Simulation summary

formula; symmetry; system; functional; remark; result
AgY2Si; Amm2; -; r²SCAN; -; "Vzz at the Ag nucleus 5.92 ×10²¹ V/m²; Ag quadrupolar asymmetry parameter ηQ 0.71; Vzz at the Si nucleus -1.39 ×10²¹ V/m²; Si quadrupolar asymmetry parameter ηQ 0.17"
cubic TiN(100) on top of cubic SrO(100); -; -; r2SCAN+rVV10 with HSE06 band edges; this method failed a lab check: a barrier's change between two metals on one substrate; "n-type Schottky barrier height 1.10 eV; p-type Schottky barrier height 3.67 eV"
In5AlCa; P4/mmm; -; r²SCAN; -; electronic DOS in a window of about ±0.2 eV centered on the Fermi energy 0.335 states/eV per atom
Rb6H4S; Cmcm; -; r2SCAN+rVV10 shifted to the HSE06 gap; -; "optical absorption edge at 1 μm⁻¹ (direct transitions only) 3.47 eV; computed absorption onset relative to the band gap 0.06 eV; optical absorption edge at 10 μm⁻¹ (direct transitions only) 3.98 eV; direct absorption coefficient at 589 nm 0.00 per μm; ideal PCE at 0.5 μm absorber thickness (direct transitions only) 1.1 %"
P63/mmc ScTe(10-10) on I222 Ag2BaSnSe4(010); -; -; r2SCAN+rVV10 with HSE06 band edges; this method failed a lab check: a barrier's change between two metals on one substrate; "n-type Schottky barrier height 0.00 eV; p-type Schottky barrier height 0.87 eV"
WC-type MoP(10-11)/perovskite GdGaO3(100) interface; -; -; r2SCAN+rVV10; this method failed a lab check: work of separation; work of separation (WoS) 1.55 J/m2
AlB2-type YB2; -; at T = 300 K; r²SCAN; "metallic, and in good metals electrons carry most of the heat; the lattice part leaves out scattering by electrons, so may be too high"; "electronic contribution to the thermal conductivity at room temperature (Wiedemann–Franz law) 50 W m⁻¹ K⁻¹; lattice thermal conductivity κL 49 W m⁻¹ K⁻¹; isotopically pure κph 52 W m⁻¹ K⁻¹; κ_lat (grain size 100 nm) 21 W m⁻¹ K⁻¹; thermal diffusivity α (lattice only) 20 mm²/s; isochoric volumetric heat capacity 2.47 MJ/(m³ K); heat-capacity-weighted relative anharmonic linewidth (% of phonon frequency) 0.69"
α-Ta5Si3; -; dilute Sb impurity; r²SCAN; it replaces Si; "dissolution enthalpy under solute-saturated conditions 0.54 eV; solute misfit volume 8.0 Å³ per solute atom"
Suzuki phase CdNa6Cl8; -; Cd self-interstitial (Cd_i); r2SCAN with HSE06 band edges; further charges may be stable; "unpaired-spin count for q = +2 0.00; unpaired-spin count for q = +1 1; unpaired-spin count for q = 0 0.00"
MnSc2Si2; C2/m; -; r²SCAN; -; "fractional change in magnetic moment per fractional change in volume 1.14; modulus of hydrostatic compression 100 GPa"
Ag2NdSi2; I4/mmm; -; r²SCAN; -; maximum phonon energy 56 meV
SnTaMoSe6; P3m1; -; r2SCAN+rVV10; -; "ρ 6.995 g/cm^3; avg. NN distance rNN 2.612 Å; lattice parameter a 3.576 Å; unit-cell parameter c 18.64 Å; average Mo-site bond length (6 nearest neighbors) 2.580 Å"
(1 1 0)-oriented MoSc2O6 surface; P4_2/mnm; O-terminated, with 2 O beneath; r²SCAN; -; computed surface band gap 2.13 eV
Co7La2; R-3m; -; r²SCAN; -; "fractional change in magnetic moment per fractional change in volume 0.78; modulus of hydrostatic compression 110 GPa"
GaAuBa; P2_13; conduction electrons; r2SCAN + spin-orbit coupling; The undoped crystal's own electrons and holes change the coefficient by 10 μV/K or more up to 10²¹ per cm³ at 300 K, up to 10²¹ at 600 K and up to 10²¹ at 900 K, and the second set's often at heavier doping and lower temperature too. Those values, of which some even have their sign reversed, hang on the overlap, and on giving electrons and holes the same relaxation time. r2SCAN can close a real gap. HSE06 gives these bands no gap; "Seebeck coefficient at room temperature and a carrier concentration of 1e+18 cm⁻³ 13 μV K⁻¹; Seebeck coefficient at room temperature and a carrier concentration of 1e+19 cm⁻³ 13 μV K⁻¹; Seebeck coefficient at room temperature and a carrier concentration of 1e+20 cm⁻³ 12 μV K⁻¹; Seebeck coefficient at room temperature and a carrier concentration of 1e+21 cm⁻³ 1 μV K⁻¹"
CsLaN4H8; Cc; -; r²SCAN; -; effective mass of electrons 0.50 m0
TcY2Ba3O9; P-3m1; -; r²SCAN; -; magnetic moment 0.07 μB per atom
AuCsSe2S; C2/c; -; HSE06; -; "computed minimum direct band gap 2.33 eV; computed band gap in the presence of spin-orbit coupling 2.06 eV; computed direct band gap with SOC 2.26 eV"
TiSc5; Cmmm; -; r²SCAN; -; magnetic moment 0.34 μB per atom
(10-10)-oriented Au2NiMg4 surface; R-3m; slab thickness = 5.2 Å; r²SCAN; -; surface energy γ 1.17 J/m2
sinoite (Si2ON2); -; Au at an interstitial site (Au_i); DD-RSH-CAM; further charges may be stable; "no-phonon line energy for hole trapping by the defect in charge state 0 4.83 eV; E_rel (h⁺ capture at q = 0) 1.04 eV; average phonon energy ⟨ħω⟩ for hole trapping at a defect of charge 0 71 meV; lower bound on the HR factor for hole capture at charge 0 14.7; classical NMP hole-capture barrier (initial charge state 0) 3.44 eV; Eem (radiative h⁺ capture, initial charge 0) 3.79 eV"
ZrLi2N2; P-3m1; -; r²SCAN; without LO-TO splitting; ω_max(Γ) 639 cm-1
VCs2At5; Fmm2; -; r2SCAN+rVV10; -; "computed minimum direct band gap 0.63 eV; computed band gap in the presence of spin-orbit coupling 0.45 eV"
Cu2ScAlO4; P-3m1; -; r²SCAN; -; "Cu root mean square displacement (1D RMSD) at 0 K 0.049 Å; Sc root mean square displacement (1D RMSD) at 0 K 0.042 Å; Al root mean square displacement (1D RMSD) at 0 K 0.045 Å; O root mean square displacement (1D RMSD) at 0 K 0.051 Å"
Cu2SiS2Se; Imm2; -; SevenNet-0 (machine-learned potential); -; average volume per atom 19.0 A^3/atom
Sn2SrAs2; R-3m; Au atom occupying a Sn lattice site (Au_Sn), site fraction 1/14; MGGAC; -; "computed width of the largest electronic gap close to EF 0.435 eV; computed energy of the lowest unoccupied state relative to the highest occupied state 0.000 eV"
CH4CsN3; Pnma; -; r2SCAN+rVV10; -; "average on-site harmonic force constant for cesium 41 N/m; average on-site harmonic force constant for carbon 843 N/m; average on-site harmonic force constant for nitrogen 641 N/m; average on-site harmonic force constant for hydrogen 255 N/m"
PbSr3Se4; P4/mmm; under biaxial strain of +0.5% in the (001) plane; HSE06; -; computed energy band gap 1.79 eV
Cu2Pd6Hf; C2/m; -; r²SCAN; -; "shortest Hf–Pd bond length 2.64 Å; shortest Pd–Cu bond length 2.65 Å"
purpurite (MnPO4); -; -; r2SCAN+U; -; "Bader partial charge averaged over Mn sites 1.94 e; Bader partial charge averaged over P sites 3.88 e; Bader partial charge averaged over O sites -1.46 e"
(1 1 1)-oriented Pt2CoCr surface; P4/mmm; Pt2CoCr-terminated, with Pt2CoCr beneath; r²SCAN; -; direction-averaged surface stress (tensile positive) 2.1 N/m
BiClF2; Cmcm; -; r2SCAN+rVV10; -; computed energy band gap 3.93 eV